DFT results

Y5Sc4Rh4 (I4/m) | DFT (r2SCAN) | intraband plasma frequency 1.85 eV | r.m.s. Fermi speed 1.76 ×10⁵ m/s | ρ_0 × λ 28.0 ×10⁻¹⁶ Ω m² | plasma frequency along the direction where it is lowest 1.61 eV | ħω_p (max) 2.26 eV | ρλ product along the best axis 19.8 ×10⁻¹⁶ Ω m²
tetragonal Li2TlBiO4 (No. 121) | DFT (r2SCAN) | mass density 7.763 g/cm3 | average nearest-neighbour interatomic distance 2.060 angstrom | lattice constant a 5.340 angstrom | average Bi-site bond length (4 nearest neighbors) 2.263 angstrom
Ba2IBrF2 (P4mm) | r²SCAN+rVV10 | electron effective mass m_n* (density of states) 0.53 m_e | 300 K effective density of conduction-band states N_C 9.7e+18 cm⁻³ | energy separation to the next conduction band 0.75 eV | effective mass (holes) 2.2 m_e | density-of-states mass m_d* for holes 4.0 m_e | valence band effective density of states N_v at 300 K 2e+20 cm⁻³
rhombohedral KLuO2 (No. 166) | DFT (r2SCAN) | V_zz at the K nucleus -4.76 ×10²¹ V/m² | EFG asymmetry (K) 0.00 | size of the K NMR quadrupolar coupling C_Q 6.94 MHz | maximum potassium nuclear quadrupole resonance (NQR) frequency 3.47 MHz | V_zz at the Lu nucleus 17.5 ×10²¹ V/m² | EFG asymmetry (Lu) 0.00
NaFe(PO4)F (Pbcn) | r²SCAN+U | valence-band separation E_v1 − E_v2 within the VBM spin channel 0.00 eV
tetragonal CuZn2AlSe4 (No. 121) | r²SCAN+SOC | electrical conductivity per relaxation time σ/τ of the undoped material at 900 K 0.00093 ×10¹⁸ per Ω m s
Ba2CaIn2P4 (C2/m) | r²SCAN+rVV10 | valence-band separation E_v1 − E_v2 0.20 eV
tetragonal La4GeAs2 (No. 122) | r²SCAN+rVV10 | size of the Ge NMR quadrupolar coupling C_Q 12.2 MHz | maximum germanium nuclear quadrupole resonance (NQR) frequency 2.03 MHz | V_zz at the As nucleus 5.58 ×10²¹ V/m² | EFG asymmetry (As) 0.22 | size of the As NMR quadrupolar coupling C_Q 41.9 MHz | maximum arsenic nuclear quadrupole resonance (NQR) frequency 21.1 MHz
orthorhombic Hg3STe2 (No. 44) | hybrid DFT (HSE06) | frequency of the lowest Γ-point optical mode (negative values denote imaginary frequencies) 22.45 cm-1
ZrMn6AlIn3Sn2 (P-6m2), spins alternating (0001) planes | DFT-PBEsol | lattice constant a 5.284 angstrom | lattice parameter c 8.786 angstrom | mass density 8.049 g/cm3 | average nearest-neighbour interatomic distance 2.657 angstrom
orthorhombic Y3Si5 (No. 43) | DFT (r2SCAN) | shear modulus μ 60.9 GPa | elastic modulus 148 GPa | Poisson ratio 0.22 | mass density 4.19 g/cm3 | bulk modulus under hydrostatic loading 87.4 GPa | universal elastic anisotropy (A_U) 0.22
tetragonal Ca3BN3 (No. 123) | HSE06+SOC | electrical conductivity per relaxation time σ/τ of the undoped material at 900 K 0.0022 ×10¹⁸ per Ω m s
tetragonal SrGaAlSe4 (No. 125), neutral Sr vacancy (V(Sr)), under strontium-rich conditions | r²SCAN+rVV10 | net moment change 0.0 μ_B
orthorhombic TiMoPtSi3 (No. 38) | vdW-DF3-opt1 (remark: doubtful: it includes the strain energy of another functional's geometry) | formation energy per atom -0.40 eV per atom
monoclinic Hf8Sb2As (No. 12) | DFT (r2SCAN) | V/N 21.9 Å^3/atom
tetragonal SiSe2 (No. 122), Se vacancy (V(Se)) | r²SCAN+rVV10 with HSE06 band edges | (0/2+) level relative to the valence band maximum 0.56 eV | (0/2+) level's depth below the conduction band minimum 2.71 eV | (-/0) level relative to the valence band maximum 2.35 eV | (-/0) level's depth below the conduction band minimum 0.93 eV | (2-/-) level relative to the valence band maximum 2.65 eV | (2-/-) level's depth below the conduction band minimum 0.63 eV
BaY2O4 (Pnma), Ba 3d core level, reference: barium, in space group 229 | DFT (r2SCAN) | VBM-referenced binding energy (BE) 777.84 eV | binding energy shift ΔE_B -2.66 eV | core-level shift in the initial-state approximation -4.39 eV | core-hole screening contribution to the binding energy shift 1.73 eV
hexagonal Ba3Te2O9 (No. 194) | r²SCAN shifted to the HSE06 gap | absorption threshold for vertical transitions at α = 1 μm⁻¹ 4.83 eV | calculated absorption onset energy minus bandgap 0.34 eV | absorption threshold for vertical transitions at α = 10 μm⁻¹ 5.57 eV | direct contribution to the absorption coefficient at 589 nm 0.00 per μm | ideal solar cell efficiency for a 0.5 μm thick absorber with direct absorption only 0.0 %
monoclinic MnPtSbO6 (No. 15) | r²SCAN+U | first moment of the normalized manganese partial phonon density of states 237 cm-1 | first moment of the normalized platinum partial phonon density of states 203 cm-1 | first moment of the normalized antimony partial phonon density of states 230 cm-1 | first moment of the normalized oxygen partial phonon density of states 478 cm-1
orthorhombic Ba3AlSb3 (No. 64) | r²SCAN+rVV10 | energy above the hull (EAH) 0.0 meV atom⁻¹ | cohesive energy per atom 3.82 eV per atom | mass density 4.96 g/cm3 | SOC-corrected formation energy -1.137 eV per atom; vs observed: density = 4.998 g/cm³ (orthorhombic, X-ray density)
triclinic C18H9F4NO2 (No. 2) | r²SCAN+rVV10 | valence-band separation E_v1 − E_v2 0.25 eV
hexagonal Sr3(BO3)P (No. 194), substitutional N on the O site (N(O)), in the growth regime where the defect forms most readily | r²SCAN with HSE06 band edges (remark: further charges may be stable) | formation energy with the Fermi level at midgap 0.97 eV
hexagonal Hf3CoAl3Si2 (No. 189) | DFT (r2SCAN) | number of 5d electrons per hafnium atom in filled states 3.2 | occupied Hf 5d band center relative to the Fermi level -2.86 eV | number of 3d electrons per cobalt atom in filled states 8.0 | occupied Co 3d band center relative to the Fermi level -2.27 eV | number of 3p electrons per aluminum atom in filled states 2.3 | occupied Al 3p band center relative to the Fermi level -4.25 eV
orthorhombic AuSc7S5 (No. 63) | DFT (r2SCAN) | DOS at E_F 0.55 per eV per atom